Calculated properties

Calculations on V<sub>7</sub>W [I4/mmm] with PET-OMat-S (machine-learned potential) yield a volume of the unit cell (Z = 2) of 220.5 Å³.

Calculations on ThAs (thorium monoarsenide) [Fm-3m] with PBEsol yield a volume of the unit cell (8 atoms) of 210.1 Å³.

With PBE, we obtain for Na<sub>3</sub>CuF<sub>6</sub> [P2<sub>1</sub>/c] a cell volume of 257.0 Å³ and a number of formula units Z of 2.

With rVV10, we obtain for Sr<sub>2</sub>GeI<sub>6</sub> [R-3m] a unit cell volume (hexagonal axes) of 1132 Å³ and a number of formula units Z of 3.

With PET-OMat-S (machine-learned potential), we obtain for CeMg2Si2-type BaPd<sub>2</sub>As<sub>2</sub> (remark: doubtful: it relaxed to a cell whose proportions differ from the given one's by over 8%) a unit cell volume of 113.9 Å³, a number of formula units Z of 1 and a volume per atom of 22.78 Å³.

With PBE, we obtain for SmLa<sub>2</sub>Ni<sub>2</sub>Sb<sub>7</sub> [Cmmm] a conventional cell volume of 613.4 Å³, a number of formula units Z of 2 and a volume per atom of 25.56 Å³.

With PBEsol, we obtain for CuRh₂RuTa₈ [I4/mmm, No. 139] a volume of the conventional unit cell of 390.2 Å³ and a number of atoms in the cell of 24.

Calculations on ScSF [Pnma] with r2SCAN+D3(BJ)+SOC yield a volume of the conventional unit cell (Z = 4) of 191.6 Å³ and a volume per atom of 15.97 Å³.

Calculations on Na<sub>3</sub>LiPu<sub>2</sub>S<sub>6</sub> [C2/m] with r²SCAN yield a unit cell volume of 535.2 Å³ and a number of formula units Z of 2.

With r²SCAN, we obtain for Sc<sub>2</sub>GeSe<sub>4</sub> [R-3m] a unit-cell volume (hexagonal axes, Z = 3) of 513.4 Å³.

Calculations on Zn<sub>4</sub>SSe<sub>2</sub>Te [Amm2] with LDA yield a unit cell volume of 357.7 Å³, a number of formula units Z of 2 and a volume per atom of 22.36 Å³.

With r2SCAN+rVV10, we obtain for TiRhZn [P-3m1] a unit cell volume (6 atoms) of 85.63 Å³ and a volume per atom of 14.27 Å³.

With r²SCAN, we obtain for Sn5(PO4)6 [R-3] a cell volume V (hexagonal axes) of 1408 Å³ and a number of formula units Z of 3.

Calculations on LaCeSb [I4/mmm] with PBE yield a unit cell volume (Z = 4) of 371.3 Å³.

With r²SCAN, we obtain for CrH<sub>3</sub>TeO<sub>6</sub> [R3] a conventional cell volume (hexagonal axes, Z = 3) of 294.4 Å³.

With rigid-ion Morse (force field), we obtain for Zr<sub>2</sub>GeSiO<sub>8</sub> [I-4] a unit cell volume of 246.0 Å³ and a number of atoms in the cell of 24.